DFT results

r²SCAN run on CoGe2 (space group Pnnm) finished: average QTAIM atomic volume of Co = 12.5 Å^3, average QTAIM atomic volume of Ge = 16.9 Å^3
r2SCAN+D3(BJ)-ATM run on TiF (space group R-3m) finished: atomic volume = 13.0 Å³/atom
r2SCAN+rVV10 with HSE06 band edges run on Sr2SnS4 (space group Ama2), N_S, 4b (0.25, 0.07, 0.81) finished: ZPL position for electron capture by a center of charge 0 = 2.13 eV, structural relaxation energy after a defect of charge 0 captures an electron = 0.65 eV, mean phonon energy ħω for electron capture at q = 0 = 26 meV, Huang–Rhys factor (lower bound) for electron capture in the 0 charge state = 25.2, classical electron capture barrier ΔEb (initial charge 0) = 0.85 eV, Eem (radiative e⁻ capture, initial charge 0) = 1.48 eV
r2SCAN+rVV10 run on BiIn2Se4 (space group P4/nnc), at T = 300 K finished: κL along a in a single 100 nm grain = 0.96 W/(m·K), lattice contribution to the thermal conductivity along b within one grain of size 100 nm = 0.96 W/(m·K), lattice thermal conductivity along the c axis within a single 100 nm grain = 1.7 W/(m·K)
HSE run on YCu4Zn2 (space group I4/mmm), +2.25% (001) biaxial strain (remark: without LO-TO splitting) finished: ω_max(Γ) = 259 1/cm
r2SCAN+rVV10 run on BeSiSb2 (space group I-42d), at T = 600 K finished: median free path ℓ of the phonons that carry heat = 140 nm, median velocity of the phonons responsible for heat conduction = 2.5 km s⁻¹, median lifetime of the phonons responsible for heat conduction = 54 ps
r²SCAN run on tarbuttite (Zn2(PO4)(OH)) finished: effective mass of holes in a direction inclined at 10° to [1−11] = 2.0 m_0, effective mass of holes in a direction inclined at 18° to [011] = 3.9 m_0, effective mass of holes in a direction inclined at 19° to [10−1] = 18 m_0
r2SCAN+DMFT at 600 K with J = 0.7 eV and a fixed double counting, paramagnetic, with an assumed rate for phonons run on B2 FeCo, j: 0.7, double counting: fixed, bands: r2scan, kelvin: 600 finished: ρ (paramagnetic, DMFT, T = 600 K) = 64.3 μΩ cm, paramagnetic-state thermoelectric power at 600 K from dynamical mean-field theory = -6 uV/K
TM run on MgZr (space group P-3m1) finished: atomic volume = 22.8 Å³/atom
r²SCAN run on La6CuAl (space group I4/mmm) finished: shortest La–Al bond length = 3.23 angstrom, shortest La–Cu bond length = 3.23 angstrom, shortest La–La bond length = 3.48 angstrom
r²SCAN run on Li3Au5 (space group Cmmm) finished: real permittivity ε′ at 633 nm = -15, imaginary relative permittivity (2nk) at 633 nm = 9.0
HSE run on rhombohedral BaBiO3, F_O (remark: further charges may be stable) finished: charge-state transition level (+1/-1) referenced to the VBM = 0.64 eV, charge-state transition level (+1/-1) under the CBM = 0.12 eV
r2SCAN+U+rVV10 run on CsKMn2Br6 (space group C2/c) finished: asymptotic Curie temperature = -49 K
r²SCAN run on L12 Cu3Al (space group Pm-3m) finished: Cu RMS displacement per axis at 0 K = 0.043 angstrom, Al RMS displacement per axis at 0 K = 0.051 angstrom
HSE run on β-Ga2O3 (space group C2/m), Ge on Ga's site next to interstitial H finished: charge-state transition level (+2/0) referenced to the VBM = 3.76 eV, charge-state transition level (+2/0) under the CBM = 0.42 eV
r2SCAN+rVV10 run on C15H10ClFO2S (space group P-1) finished: electron density-of-states effective mass = 7.6 m_0, conduction band effective density of states Nc at 300 K = 5.2e+20 cm^-3, spacing of the two lowest CBs = 0.04 eV, effective hole mass = 3.6 m_0, hole DOS effective mass = 3.2 m_0, NV (300 K) = 1.5e+20 cm^-3